First-principles data

monoclinic TiPd3Zn (space group C2/c, monoclinic) by DFT-r2SCAN -> unscreened Drude plasma energy 3.26 eV, minimum unscreened ħω_p over polarizations 2.51 eV, lowest bulk plasmon energy 10.39 eV, −ε1/ε2 at 633 nm 0.04, solar absorptance αs (opaque) 41 %, fraction of daylight transmitted by a 10-nm-thick film 22 %
orthorhombic SrGa2AlGe (space group Imm2, orthorhombic) by DFT-r2SCAN -> unscreened Drude plasma energy 5.02 eV, minimum unscreened ħω_p over polarizations 2.94 eV, lowest bulk plasmon energy 13.27 eV, solar absorptance αs (opaque) 39 %, fraction of daylight transmitted by a 10-nm-thick film 15 %, spectral width of the hyperbolic regime 0.00 eV
La3RhIr (space group C2/m) by DFT-r2SCAN -> unscreened Drude plasma energy 2.51 eV, minimum unscreened ħω_p over polarizations 2.16 eV, lowest bulk plasmon energy 11.20 eV, solar absorptance αs (opaque) 49 %, fraction of daylight transmitted by a 10-nm-thick film 30 %, spectral width of the hyperbolic regime 0.00 eV
hexagonal BaZnSn (space group P63/mmc, hexagonal) by DFT-r2SCAN -> unscreened Drude plasma energy 1.58 eV, minimum unscreened ħω_p over polarizations 0.89 eV, lowest bulk plasmon energy 10.05 eV, −ε1/ε2 at 633 nm 0.13, solar absorptance αs (opaque) 55 %, fraction of daylight transmitted by a 10-nm-thick film 43 %
SrCaMg2In4 (space group R-3m) by DFT-r2SCAN -> unscreened Drude plasma energy 3.85 eV, minimum unscreened ħω_p over polarizations 3.77 eV, lowest bulk plasmon energy 10.87 eV, −ε1/ε2 at 633 nm 0.20, solar absorptance αs (opaque) 35 %, fraction of daylight transmitted by a 10-nm-thick film 18 %
tetragonal Zr4GaGe (space group I422, tetragonal) by DFT-r2SCAN -> unscreened Drude plasma energy 3.65 eV, minimum unscreened ħω_p over polarizations 3.28 eV, lowest bulk plasmon energy 16.78 eV, solar absorptance αs (opaque) 45 %, fraction of daylight transmitted by a 10-nm-thick film 27 %, spectral width of the hyperbolic regime 0.00 eV
Zr10Ge6C (space group P-31m) by DFT-r2SCAN -> unscreened Drude plasma energy 2.41 eV, minimum unscreened ħω_p over polarizations 1.84 eV, lowest bulk plasmon energy 17.78 eV, solar absorptance αs (opaque) 50 %, fraction of daylight transmitted by a 10-nm-thick film 26 %, spectral width of the hyperbolic regime 0.00 eV
orthorhombic BaAg (space group Cmcm, orthorhombic) by DFT-r2SCAN -> unscreened Drude plasma energy 3.71 eV, minimum unscreened ħω_p over polarizations 2.96 eV, lowest bulk plasmon energy 7.38 eV, −ε1/ε2 at 633 nm 0.56, solar absorptance αs (opaque) 43 %, fraction of daylight transmitted by a 10-nm-thick film 48 %
tetragonal YTiRuSi2 (space group I-4m2, tetragonal) by DFT-r2SCAN -> unscreened Drude plasma energy 2.96 eV, minimum unscreened ħω_p over polarizations 2.38 eV, lowest bulk plasmon energy 17.83 eV, solar absorptance αs (opaque) 47 %, fraction of daylight transmitted by a 10-nm-thick film 22 %, spectral width of the hyperbolic regime 0.00 eV
rhombohedral Sc2NiIr3 (space group R-3m, rhombohedral) by DFT-r2SCAN -> unscreened Drude plasma energy 3.84 eV, lowest bulk plasmon energy 22.05 eV, −ε1/ε2 at 633 nm 0.23, solar absorptance αs (opaque) 34 %, fraction of daylight transmitted by a 10-nm-thick film 14 %, spectral width of the hyperbolic regime 0.00 eV
tetragonal Sr2PdPt3Sn4 (space group P-4m2, tetragonal) by DFT-r2SCAN -> unscreened Drude plasma energy 4.57 eV, minimum unscreened ħω_p over polarizations 3.07 eV, lowest bulk plasmon energy 12.10 eV, −ε1/ε2 at 633 nm 0.85, solar absorptance αs (opaque) 35 %, fraction of daylight transmitted by a 10-nm-thick film 39 %
hexagonal HfVB4 (space group P6/mmm, hexagonal) by DFT-r2SCAN -> unscreened Drude plasma energy 5.80 eV, minimum unscreened ħω_p over polarizations 5.07 eV, lowest bulk plasmon energy 23.41 eV, −ε1/ε2 at 633 nm 0.28, solar absorptance αs (opaque) 41 %, fraction of daylight transmitted by a 10-nm-thick film 30 %
tetragonal YRhBi2 (space group P4/nmm, tetragonal) by r²SCAN+rVV10 -> unscreened Drude plasma energy 5.24 eV, minimum unscreened ħω_p over polarizations 3.52 eV, lowest bulk plasmon energy 14.45 eV, −ε1/ε2 at 633 nm 0.47, solar absorptance αs (opaque) 35 %, fraction of daylight transmitted by a 10-nm-thick film 34 %
orthorhombic TiCoRhIr (space group Pmmm, orthorhombic) by DFT-r2SCAN -> unscreened Drude plasma energy 4.48 eV, minimum unscreened ħω_p over polarizations 3.08 eV, lowest bulk plasmon energy 11.74 eV, solar absorptance αs (opaque) 37 %, fraction of daylight transmitted by a 10-nm-thick film 9 %, spectral width of the hyperbolic regime 0.00 eV
Sc5Ir6Ga (space group Immm) by DFT-r2SCAN -> unscreened Drude plasma energy 2.02 eV, minimum unscreened ħω_p over polarizations 1.93 eV, lowest bulk plasmon energy 13.82 eV, −ε1/ε2 at 633 nm 0.35, solar absorptance αs (opaque) 40 %, fraction of daylight transmitted by a 10-nm-thick film 34 %
tetragonal Cu2FeGa (space group P4/mmm, tetragonal) by DFT-r2SCAN -> unscreened Drude plasma energy 4.03 eV, minimum unscreened ħω_p over polarizations 2.13 eV, lowest bulk plasmon energy 16.60 eV, −ε1/ε2 at 633 nm 0.38, solar absorptance αs (opaque) 37 %, fraction of daylight transmitted by a 10-nm-thick film 15 %